DFT results

* LiNi2MnO4 (space group Cmmm): harmonic phonons (r2SCAN+U, with PBEsol+U's Born charges) ω_upper/ω_lower of the lowest-lying phonon gap (r2SCAN+U, 1 if none) 1, r2SCAN+U ZPE 63.4 meV atom⁻¹, S_vib (298 K, r2SCAN+U) 141.6 J/(mol K), phonon heat capacity at 298 K in the harmonic approximation (r2SCAN+U) 157.6 J/(mol K)
* LiCo₃MoO₅ (space group No. 15): harmonic phonons (r2SCAN+U, with PBEsol+U's Born charges) ω_upper/ω_lower of the lowest-lying phonon gap (r2SCAN+U, 1 if none) 1, r2SCAN+U ZPE 58.2 meV atom⁻¹, S_vib (298 K, r2SCAN+U) 198 J/(mol K), phonon heat capacity at 298 K in the harmonic approximation (r2SCAN+U) 203 J/(mol K)
* Li2NiCoO4 (space group P2/c): harmonic phonons (r2SCAN+U, with PBEsol+U's Born charges) ω_upper/ω_lower of the lowest-lying phonon gap (r2SCAN+U, 1 if none) 1, r2SCAN+U ZPE 75.5 meV atom⁻¹, S_vib (298 K, r2SCAN+U) 111.2 J/(mol K), phonon heat capacity at 298 K in the harmonic approximation (r2SCAN+U) 144.8 J/(mol K)
* PbV₂O₇ (space group No. 148): r2SCAN+U, harmonic ω_upper/ω_lower of the lowest-lying phonon gap (r2SCAN+U, 1 if none) 1.04, r2SCAN+U ZPE 71.8 meV atom⁻¹, S_vib (298 K, r2SCAN+U) 217 J/(mol K)
* SrMnO₃ (space group No. 221): harmonic phonons (r2SCAN+U, with PBE+U's Born charges) ω_upper/ω_lower of the lowest-lying phonon gap (r2SCAN+U, 1 if none) 1.18, r2SCAN+U ZPE 60.8 meV atom⁻¹, S_vib (298 K, r2SCAN+U) 100.5 J/(mol K), phonon heat capacity at 298 K in the harmonic approximation (r2SCAN+U) 99.5 J/(mol K), octahedral tilt frequency ω_tilt (r2SCAN+U, negative if imaginary) 31 cm-1
* ZrVF₆ (space group No. 225): harmonic phonons (r2SCAN+U, with PBE+U's Born charges) ω_upper/ω_lower of the lowest-lying phonon gap (r2SCAN+U, 1 if none) 1.06, r2SCAN+U ZPE 50.9 meV atom⁻¹, S_vib (298 K, r2SCAN+U) 208.8 J/(mol K), phonon heat capacity at 298 K in the harmonic approximation (r2SCAN+U) 167.2 J/(mol K)
* Li7Mn2O6F3 (space group P-31m): harmonic phonons (r2SCAN+U, with PBEsol+U's Born charges) ω_upper/ω_lower of the lowest-lying phonon gap (r2SCAN+U, 1 if none) 1, r2SCAN+U ZPE 72.5 meV atom⁻¹, S_vib (298 K, r2SCAN+U) 263 J/(mol K), phonon heat capacity at 298 K in the harmonic approximation (r2SCAN+U) 333 J/(mol K)
* Li₆NiCo₂O₆F₃ (space group No. 12): harmonic phonons (r2SCAN+U, with PBEsol+U's Born charges) ω_upper/ω_lower of the lowest-lying phonon gap (r2SCAN+U, 1 if none) 1, r2SCAN+U ZPE 71.7 meV atom⁻¹, S_vib (298 K, r2SCAN+U) 268 J/(mol K), phonon heat capacity at 298 K in the harmonic approximation (r2SCAN+U) 335 J/(mol K)
* Li3MoF6 (space group P-3c1): harmonic phonons (r2SCAN+U, with PBEsol+U's Born charges) ω_upper/ω_lower of the lowest-lying phonon gap (r2SCAN+U, 1 if none) 1, r2SCAN+U ZPE 57.3 meV atom⁻¹, S_vib (298 K, r2SCAN+U) 207 J/(mol K), phonon heat capacity at 298 K in the harmonic approximation (r2SCAN+U) 204 J/(mol K)